Q: What does r2SCAN give for monoclinic Lu3GaC2F4 (Cm, #8) (remark: doubtful: two programs disagree under PBEsol)?
A: The cell volume is 292.3 Å³ and the number of atoms in the cell is 20.

Q: What does EAM (force field) give for trigonal Pt3Pd2Cu (P-3m1, #164)?
A: The conventional cell volume is 84.91 Å³ and the number of formula units Z is 1.

Task: estimate the PET-MAD-S 1.6 (machine-learned potential) result for rhombohedral ordered Ge0.4Sn0.6 (R3m, #160).
Answer: cell volume V (hexagonal axes) 911.5 Å³, number of atoms in the cell 30 and volume per atom 30.38 Å³

Q: What does PBE+U give for orthorhombic BaSrMnO4 (Pna2_1, #33)?
A: The unit cell volume is 473.5 Å³, the number of atoms in the cell is 28 and the volume per atom is 16.91 Å³.